{"formula": "lanthanum tin sulfide LaSn2S4", "sg": "Cmcm, No. 63", "xc": "r2SCAN+rVV10", "mean Bader effective charge Q_B of La [e]": 1.90, "mean Bader effective charge Q_B of Sn [e]": 1.24, "mean Bader effective charge Q_B of S [e]": -1.09}
{"formula": "Ac1 At1 Bi2 O4", "sg": "P4/mmm, No. 123", "xc": "r²SCAN", "mean Bader effective charge Q_B of Bi [e]": 1.79, "mean Bader effective charge Q_B of Ac [e]": 2.30, "mean Bader effective charge Q_B of O [e]": -1.32, "mean Bader effective charge Q_B of At [e]": -0.58}
{"formula": "intermetallic NbPtGa", "sg": "P63/mmc, No. 194", "xc": "r²SCAN", "mean Bader effective charge Q_B of Nb [e]": 1.17, "mean Bader effective charge Q_B of Pt [e]": -1.44, "mean Bader effective charge Q_B of Ga [e]": 0.26}
{"formula": "C8H14O4", "sg": "P1, No. 1", "xc": "r2SCAN+rVV10", "mean Bader effective charge Q_B of C [e]": 0.33, "mean Bader effective charge Q_B of H [e]": 0.16, "mean Bader effective charge Q_B of O [e]": -1.21}
{"formula": "intermetallic Fe4Co3", "sg": "C2/m, No. 12", "xc": "r²SCAN", "mean Bader effective charge Q_B of Fe [e]": 0.16, "mean Bader effective charge Q_B of Co [e]": -0.21}
{"formula": "CsCeSnSe4", "sg": "P21/m", "xc": "r2SCAN+rVV10", "mean Bader effective charge Q_B of Cs [e]": 0.82, "mean Bader effective charge Q_B of Ce [e]": 1.84, "mean Bader effective charge Q_B of Sn [e]": 1.22, "mean Bader effective charge Q_B of Se [e]": -0.97}
{"formula": "radium iridium bromide Ra5IrBr5", "sg": "C2/m, No. 12", "xc": "r2SCAN+rVV10", "mean Bader effective charge Q_B of Ra [e]": 1.35, "mean Bader effective charge Q_B of Ir [e]": -2.45, "mean Bader effective charge Q_B of Br [e]": -0.86}
{"formula": "barium lanthanum nickel phosphide BaLaNi2P2", "sg": "P-3m1, No. 164", "xc": "r²SCAN", "mean Bader effective charge Q_B of Ba [e]": 1.23, "mean Bader effective charge Q_B of La [e]": 1.58, "mean Bader effective charge Q_B of Ni [e]": -0.23, "mean Bader effective charge Q_B of P [e]": -1.18}
{"formula": "Ba3Rh2In2", "sg": "Pbcm", "xc": "r²SCAN", "mean Bader effective charge Q_B of Ba [e]": 1.08, "mean Bader effective charge Q_B of Rh [e]": -1.18, "mean Bader effective charge Q_B of In [e]": -0.44}
{"formula": "o-LiBH4", "xc": "r²SCAN", "mean Bader effective charge Q_B of Li [e]": 0.91, "mean Bader effective charge Q_B of B [e]": 1.77, "mean Bader effective charge Q_B of H [e]": -0.67}
{"formula": "YHfRh", "sg": "Imma", "xc": "r²SCAN", "mean Bader effective charge Q_B of Y [e]": 1.44, "mean Bader effective charge Q_B of Hf [e]": 0.61, "mean Bader effective charge Q_B of Rh [e]": -2.05}
{"formula": "LaIr2GaSi", "sg": "P4/nmm", "xc": "r²SCAN", "mean Bader effective charge Q_B of La [e]": 1.63, "mean Bader effective charge Q_B of Ir [e]": -1.50, "mean Bader effective charge Q_B of Ga [e]": 0.39, "mean Bader effective charge Q_B of Si [e]": 0.98}
{"formula": "C10H8N4O14SYb2", "sg": "C2/c, No. 15", "xc": "r2SCAN+rVV10", "mean Bader effective charge Q_B of Yb [e]": 2.28, "mean Bader effective charge Q_B of C [e]": 1.11, "mean Bader effective charge Q_B of O [e]": -1.32, "mean Bader effective charge Q_B of N [e]": -1.32, "mean Bader effective charge Q_B of H [e]": 0.49, "mean Bader effective charge Q_B of S [e]": 4.06}
{"formula": "intermetallic Pt2Au", "sg": "I4/mmm, No. 139", "xc": "r²SCAN", "mean Bader effective charge Q_B of Pt [e]": -0.02, "mean Bader effective charge Q_B of Au [e]": 0.04}
{"formula": "As1 Mg1 P1 Si1", "sg": "I212121, No. 24", "xc": "r²SCAN", "mean Bader effective charge Q_B of Mg [e]": 1.61, "mean Bader effective charge Q_B of Si [e]": 1.79, "mean Bader effective charge Q_B of As [e]": -1.54, "mean Bader effective charge Q_B of P [e]": -1.86}
{"formula": "barium zinc silicide BaZnSi2", "sg": "Pnma, No. 62", "xc": "r²SCAN", "mean Bader effective charge Q_B of Ba [e]": 1.19, "mean Bader effective charge Q_B of Zn [e]": 0.10, "mean Bader effective charge Q_B of Si [e]": -0.64}
{"formula": "titanium molybdenum telluride Ti4MoTe4", "sg": "I4/m, No. 87", "xc": "r²SCAN", "mean Bader effective charge Q_B of Ti [e]": 1.16, "mean Bader effective charge Q_B of Mo [e]": -0.51, "mean Bader effective charge Q_B of Te [e]": -1.03}
{"formula": "magnesium cobalt phosphide Mg3Co2P2", "sg": "Cmcm, No. 63", "xc": "r²SCAN", "mean Bader effective charge Q_B of Mg [e]": 1.60, "mean Bader effective charge Q_B of Co [e]": -0.84, "mean Bader effective charge Q_B of P [e]": -1.56}
{"formula": "B12 Ga3 I1 K3 S12 Sm1", "sg": "P6322, No. 182", "xc": "r²SCAN", "mean Bader effective charge Q_B of K [e]": 0.87, "mean Bader effective charge Q_B of Sm [e]": 2.04, "mean Bader effective charge Q_B of Ga [e]": 1.32, "mean Bader effective charge Q_B of B [e]": 0.47, "mean Bader effective charge Q_B of S [e]": -1.12, "mean Bader effective charge Q_B of I [e]": -0.85}
{"formula": "cobalt gallium selenide CoGa2Se4", "sg": "I-4, No. 82", "xc": "r²SCAN", "mean Bader effective charge Q_B of Co [e]": 0.81, "mean Bader effective charge Q_B of Ga [e]": 1.06, "mean Bader effective charge Q_B of Se [e]": -0.73}
{"formula": "Be1 Ge2 N4 Zn1", "sg": "I-4, No. 82", "xc": "r²SCAN", "mean Bader effective charge Q_B of Zn [e]": 1.10, "mean Bader effective charge Q_B of Be [e]": 1.73, "mean Bader effective charge Q_B of Ge [e]": 2.05, "mean Bader effective charge Q_B of N [e]": -1.74}
{"formula": "sodium tungsten nitride Na6WN4", "sg": "P63mc, No. 186", "xc": "r²SCAN", "mean Bader effective charge Q_B of Na [e]": 0.82, "mean Bader effective charge Q_B of W [e]": 2.21, "mean Bader effective charge Q_B of N [e]": -1.78}
{"formula": "intermetallic Sc6Ir5Al", "sg": "Immm, No. 71", "xc": "r²SCAN", "mean Bader effective charge Q_B of Sc [e]": 1.61, "mean Bader effective charge Q_B of Ir [e]": -1.91, "mean Bader effective charge Q_B of Al [e]": -0.10}
{"formula": "strontium palladium bismuth arsenide Sr2Pd4Bi3As", "sg": "P-4m2, No. 115", "xc": "r²SCAN", "mean Bader effective charge Q_B of Sr [e]": 1.45, "mean Bader effective charge Q_B of Pd [e]": -0.59, "mean Bader effective charge Q_B of Bi [e]": -0.03, "mean Bader effective charge Q_B of As [e]": -0.44}
{"formula": "barium yttrium sulfide Ba2YS3", "sg": "P-3m1, No. 164", "xc": "r2SCAN+rVV10", "mean Bader effective charge Q_B of Ba [e]": 1.34, "mean Bader effective charge Q_B of Y [e]": 1.89, "mean Bader effective charge Q_B of S [e]": -1.52}
{"formula": "intermetallic Pt5Sn", "sg": "C2/m, No. 12", "xc": "r²SCAN", "mean Bader effective charge Q_B of Pt [e]": -0.25, "mean Bader effective charge Q_B of Sn [e]": 1.26}
{"formula": "rubidium iron selenide Rb2FeSe2", "sg": "Ibam, No. 72", "xc": "r2SCAN+rVV10", "mean Bader effective charge Q_B of Rb [e]": 0.78, "mean Bader effective charge Q_B of Fe [e]": 0.86, "mean Bader effective charge Q_B of Se [e]": -1.21}
{"formula": "C1 O3 Rb1 Tl1", "sg": "C2/m, No. 12", "xc": "r²SCAN", "mean Bader effective charge Q_B of Rb [e]": 0.89, "mean Bader effective charge Q_B of Tl [e]": 0.71, "mean Bader effective charge Q_B of C [e]": 2.31, "mean Bader effective charge Q_B of O [e]": -1.30}
{"formula": "F1 La1 S2 Sr1", "sg": "P4/nmm, No. 129", "xc": "r²SCAN", "mean Bader effective charge Q_B of Sr [e]": 1.66, "mean Bader effective charge Q_B of La [e]": 1.89, "mean Bader effective charge Q_B of S [e]": -1.34, "mean Bader effective charge Q_B of F [e]": -0.86}
{"formula": "C12H16Cl3N8Rh", "sg": "P-1, No. 2", "xc": "r2SCAN+rVV10", "mean Bader effective charge Q_B of Rh [e]": 1.23, "mean Bader effective charge Q_B of C [e]": 0.29, "mean Bader effective charge Q_B of N [e]": -0.80, "mean Bader effective charge Q_B of H [e]": 0.23, "mean Bader effective charge Q_B of Cl [e]": -0.63}
{"formula": "intermetallic BaPd2GaSn", "sg": "P4/nmm, No. 129", "xc": "r²SCAN", "mean Bader effective charge Q_B of Ba [e]": 1.27, "mean Bader effective charge Q_B of Pd [e]": -0.82, "mean Bader effective charge Q_B of Ga [e]": 0.21, "mean Bader effective charge Q_B of Sn [e]": 0.17}
{"formula": "Cl2 I4 Rb2 Tc1", "sg": "C2/m, No. 12", "xc": "r2SCAN+rVV10", "mean Bader effective charge Q_B of Rb [e]": 0.85, "mean Bader effective charge Q_B of Tc [e]": 1.28, "mean Bader effective charge Q_B of I [e]": -0.44, "mean Bader effective charge Q_B of Cl [e]": -0.60}